formula	space group	method	result
monoclinic AgAlP2Se6	No. 5	r2SCAN+rVV10	mean Ag on-site force constant 24 N/m; mean Al on-site force constant 107 N/m; mean P on-site force constant 286 N/m; mean Se on-site force constant 122 N/m
orthorhombic Al2As6Sr5	No. 55	r2SCAN+rVV10 shifted to the HSE06 gap	long-wavelength index of refraction 2.98; electronic dielectric constant 8.88; refractive index n (λ = 589 nm) 3.43; long-wavelength birefringence 0.207; optical anisotropy Δn (589 nm) 0.258; optical absorption edge at 1 μm⁻¹ (direct transitions only) 1.47 eV
rhombohedral AgScO2(0001) covered by β-MoTe2(001)	-	r2SCAN+rVV10	shortest film–substrate distance 2.61 Å; interfacial dipole energy 0.59 eV
monoclinic Mg3Pt4Y2	No. 14	DFT-r2SCAN	calculated energy gap including spin-orbit interaction 0.00 eV